With r²SCAN+rVV10, we obtain for Bi3AsSe2 (space group C2/c, monoclinic) a reflectivity (450 nm) of 78 %, a reflectivity (550 nm) of 77 %, a reflectivity (633 nm) of 74 % and a reflectivity (650 nm) of 73 %.
With r²SCAN+U, we obtain for ZnFe(CO3)2 (space group P-1) (at 300 K) a phonon frequency below which 50% of the heat is carried of 88 cm-1 and a phonon frequency below which 90% of the heat is carried of 235 cm-1.
With r²SCAN+rVV10, we obtain for CsMgPuTe3 (space group Cmcm) a Mg quadrupolar coupling constant C_Q (absolute value) of 4.56 MHz and a highest-frequency Mg NQR line of 1.37 MHz.
With r²SCAN+rVV10, we obtain for GaAs(110) grown on AlGaAs2(112) [zincblende (110)], fit 2 a separation work of 1.79 J m⁻², a smallest atom-to-atom distance between the two slabs of 2.45 Å and an interface dipole Δ of -0.01 eV.
With r2SCAN, we obtain for Ti3Mo2Si3 (space group Amm2, orthorhombic) a 3d-projected local density of states at the Fermi level per eV per titanium atom of 0.76, a 4d-projected local density of states at the Fermi level per eV per molybdenum atom of 0.92 and a 3p-projected local density of states at the Fermi level per eV per silicon atom of 0.094.
With HSE06, we obtain for MgPb3S4 (space group C2/m, monoclinic) a lattice parameter a of 13.57 Å, a cell parameter along the b axis of 4.077 Å, a unit cell dimension c of 7.192 Å, a mass density of 6.580 g/cm3, a nearest-neighbor distance averaged over all atoms of 2.734 Å and a β (conventional cell) of 100.9 degrees.
Calculations on YCl4 (space group C2/m, monoclinic) with r²SCAN+rVV10 shifted to the HSE06 gap yield an optical absorption edge at 1 μm⁻¹ (direct transitions only) of 4.59 eV, a calculated onset energy in excess of the band gap E_g of 0.08 eV, an optical absorption edge at 10 μm⁻¹ (direct transitions only) of 6.09 eV, an optical absorption coefficient for vertical transitions at a wavelength of 589 nm of 0.00 per μm and a maximum theoretical PV efficiency for a 0.5-micrometer-thick absorber (direct absorption only) of 0.0 %.
With r²SCAN with HSE06 band edges, we obtain for Zn vacancy in BaZnP2O7 (space group P-1) a full width at half maximum of the emission band at room temperature for electron capture at charge -1 of 0.82 eV.
Calculations on Be at a substitutional site in Pt (space group I4/mmm, tetragonal) (site fraction 1/36) with PBEsol yield a substitution energy E_sub of -1.19 eV.
With r2SCAN, we obtain for MoNi4Pt3 (space group I4/mmm) a DOS(E_F) of 0.93 per eV per atom.
With HSE06, we obtain for VTaCB (space group P-6m2, hexagonal) an average DOS within approximately ±0.2 eV of the Fermi level of 0.257 states/eV per atom and a mean carrier speed at the Fermi energy of 5.556 10⁵ m/s.
With r2SCAN, we obtain for Pd2Cu2P (space group Ccc2) a heat of formation of -0.30 eV atom⁻¹.
With r2SCAN, we obtain for Sr3Ag2Au4 (space group C2/m, monoclinic) an ε″ (interband, 0.5 eV) of 46, an ε″ (interband, 0.75 eV) of 22, an ε″ (interband, 1 eV) of 11, an ε″ (interband, 1.25 eV) of 9.4, an ε″ (interband, 1.5 eV) of 15 and an ε″ (interband, 2 eV) of 12.
With r2SCAN, we obtain for NbMoB (space group Cmcm, orthorhombic) a √⟨v_F²⟩ of 5.19 10⁵ m/s, an a-axis plasma frequency of 4.56 eV, a ħω_p,b of 4.37 eV and an ω_p,c of 4.64 eV.
With r2SCAN, we obtain for TaTiNi2 (space group P4/mmm, tetragonal) a mass density of 10.39 g/cm3, a nearest-neighbor distance averaged over all atoms of 2.627 Å, a lattice parameter a of 4.449 Å, a unit cell dimension c of 2.797 Å and a mean Ni-site bond distance (CN = 8) of 2.627 Å.
Calculations on Zn2MnAl3S8 (space group R-3m, rhombohedral) (T = 300 K) with r2SCAN (remark: metallic, and in good metals electrons carry most of the heat; the lattice part leaves out scattering by electrons, so may be too high) yield a phonon thermal conductivity along the a axis of 8.6 W m-1 K-1, a b-axis lattice thermal conductivity of 8.6 W m-1 K-1 and a LTC along the c-axis of 8.7 W m-1 K-1.
With r2SCAN, we obtain for NaEuO2 (space group C2/c, monoclinic) an average QTAIM charge of Na of 0.86 e, an average QTAIM charge of Eu of 1.97 e and an average QTAIM charge of O of -1.42 e.
Calculations on Ba2Co(AsO4)2 (space group P-1, triclinic) (T = 600 K) with r²SCAN+U yield a frequency below which phonons contribute 50% of κ_L in 100 nm grains of 47 cm-1 and a frequency below which phonons contribute 90% of κ_L in 100 nm grains of 214 cm-1.
With r²SCAN+rVV10, we obtain for Ba2ZnSnS5 (space group Cmc21) (at 600 K) a κ_L ∥ a (within one 100 nm grain) of 1.1 W m-1 K-1, a b-axis lattice thermal conductivity of a single 100 nm grain of 0.49 W m-1 K-1 and a lattice thermal conductivity κ_L of an individual 100 nm crystallite along the c axis of 0.60 W m-1 K-1.
Calculations on ordered Ta0.5Nb0.5C (space group R-3m, rhombohedral) with PBEsol yield a volume per atom of 11.0 Å^3/atom.
Calculations on ZnNiTi(PO4)3 (space group R3c, rhombohedral) with r²SCAN+U yield a volume per atom of 11.9 Å^3/atom.
With r²SCAN+D3(BJ), we obtain for ordered Na0.5Li0.5CaAs0.5P0.5 (space group Pm, monoclinic) (2/2 SL) (remark: doubtful) a reciprocal of the direction-averaged inverse hole effective mass of 2.428 mₑ.
With r²SCAN+rVV10, we obtain for C6H6N6S (space group P21/c, monoclinic) a hole mass along the b-axis of 7.8 mₑ and an effective mass of holes in the c direction of 45 mₑ.
With r²SCAN+rVV10, we obtain for Tl2HgPdCl6 (space group C2/m, monoclinic) an average QTAIM charge of Tl of 0.78 e, an average QTAIM charge of Hg of 0.87 e, an average QTAIM charge of Pd of 0.71 e and an average QTAIM charge of Cl of -0.52 e.